Simulation summary

HfCuSn (F-43m) / optB88-vdW / unit cell volume (Z = 4): 237.5 Å³
K3YI6 (R-3) / LAK / unit cell volume (hexagonal axes, 30 atoms): 1429 Å³
ScZnGaO4 (Imma) / r²SCAN / unit cell volume (Z = 4): 310.7 Å³ / volume per atom: 11.10 Å³
zinc selenide (P6_3mc) / HSE / unit cell volume: 463.3 Å³ / number of formula units Z: 10 / volume per atom: 23.16 Å³
FeVN2 (R-3m) / GGA-PBE / unit-cell volume (hexagonal axes): 99.75 Å³ / number of formula units Z: 3 / volume per atom: 8.313 Å³
BaCaVO(PO4)2 (P2_1/c) / r²SCAN+U / unit cell volume (56 atoms): 730.2 Å³
LaLuF6 (P2_1/m) / r²SCAN / conventional cell volume: 206.1 Å³ / number of formula units Z: 2
SrCuIn3 (I4mm) / r²SCAN+D3(BJ)+SOC / cell volume V: 243.0 Å³ / number of atoms in the cell: 10 / volume per atom: 24.30 Å³
SrLa2S2F4 (I4/mmm) / OFR2 / conventional cell volume: 316.8 Å³ / number of formula units Z: 2
GeSnTe2 (P4/mmm) / r²SCAN / volume of the unit cell: 118.2 Å³ / number of formula units Z: 1
TlHSnF6 (P1) / GGA-PBEsol (remark: doubtful) / unit cell volume: 151.8 Å³ / number of formula units Z: 1
LiIrTe2 (R-3m) / r²SCAN+D3(BJ) / unit cell volume (hexagonal axes, Z = 3): 270.2 Å³
K2Sn2S5 (C2/c) / vdW-DF3-opt2 / volume of the unit cell (36 atoms): 941.4 Å³ / volume per atom: 26.15 Å³
CdHgSTe (Pmm2) / GGA-PBEsol / conventional cell volume: 117.8 Å³ / number of atoms in the cell: 4
FrCdCl3 (Pm-3m) / optPBE-vdW / unit cell volume (Z = 1): 152.2 Å³
Hf3TiC4 (R-3m) / r²SCAN / unit cell volume (hexagonal axes, 24 atoms): 286.1 Å³
Ti4VGe3 (I4/mcm) / GGA-PBEsol / conventional cell volume (32 atoms): 480.4 Å³
LuScC (R3) / r²SCAN / volume of the conventional unit cell (hexagonal axes, 63 atoms): 1179 Å³ / volume per atom: 18.71 Å³
CuAu-type InGaAs2 / AM05 / unit-cell volume (4 atoms): 102.1 Å³ / volume per atom: 25.53 Å³
Li4NiFeSc4O10 (C2/c) / r²SCAN+U / conventional cell volume: 789.6 Å³ / number of atoms in the cell: 80
LiV2O5F (Cm) / r²SCAN+U / volume of the unit cell: 202.7 Å³ / number of formula units Z: 2 / volume per atom: 11.26 Å³
MoCrAl2B2 (Amm2) / r²SCAN / volume of the unit cell (12 atoms): 130.7 Å³
ScGaAlN3 (P3m1) / DFT-LDA / unit-cell volume: 56.62 Å³ / number of atoms in the cell: 6
IrAl2 (Fm-3m) / GGA-PBEsol / cell volume (12 atoms): 199.8 Å³ / volume per atom: 16.65 Å³
LaH2I (R-3m) / PET-OMAD-S+D3(BJ) (machine-learned potential) / cell volume (hexagonal axes, Z = 6): 452.2 Å³
Ag2PtPd (P4/mmm) / GGA-PBEsol / unit cell volume (4 atoms): 62.39 Å³
Mn2ZrGe4O12 (P4/nbm) / r²SCAN+U / volume of the unit cell: 456.4 Å³ / number of atoms in the cell: 38 / volume per atom: 12.01 Å³
Hf2VSe6 (P-3m1) / vdW-DF (remark: doubtful) / cell volume V (Z = 1): 238.9 Å³
Ac5SbSe4 (P6_3/mmc) / r²SCAN+rVV10 / unit cell volume (Z = 2): 657.8 Å³
cubic SZO (Pm-3m) / WC / unit cell volume (5 atoms): 70.73 Å³
YZrSb (P4/nmm) / r²SCAN+rVV10 / volume of the unit cell (Z = 2): 151.6 Å³
CaGeSi3 (R3m) / r²SCAN / unit cell volume (hexagonal axes): 1297 Å³ / number of atoms in the cell: 60 / volume per atom: 21.62 Å³